Calculated properties

Ta3NbN4 (C2) / r2SCAN / unit cell volume: 173.3 Å³ / number of formula units Z: 2
Ga2Al2PAs3 (P3m1) / LDA / unit cell volume: 173.4 Å³ / number of formula units Z: 1
InAlS3 (R3c) / PET-OMAD-S (machine-learned potential) / unit cell volume (hexagonal axes): 578.1 Å³ / number of formula units Z: 6 / volume per atom: 19.27 Å³
Cu2Ga2TeSe3 (C2) / r2SCAN+rVV10 / unit cell volume: 365.0 Å³ / number of atoms in the cell: 16 / volume per atom: 22.81 Å³
KCaBi (P-62m) / r2SCAN+rVV10 / unit cell volume (9 atoms): 331.2 Å³
BaMgAu (P4/nmm) / r2SCAN+rVV10 / unit cell volume: 176.5 Å³ / number of formula units Z: 2
MoPd4 (I4/m) / r2SCAN / unit cell volume: 148.1 Å³ / number of atoms in the cell: 10
CaSbBr (Fdd2) / PBEsol / unit cell volume (Z = 8): 721.0 Å³